Simulation summary

Calculations on the (10-11) surface plane of U2Ti in P6/mmm with DFT (r2SCAN) yield a surface energy σ of 2.0 J/m².
With DFT (r2SCAN), we obtain for Y9InSi3S21 in R3 a mean Bader atomic volume of yttrium of 14.6 Å³, a mean Bader atomic volume of indium of 14.0 Å³, a mean Bader atomic volume of silicon of 5.3 Å³ and a mean Bader atomic volume of sulfur of 26.7 Å³.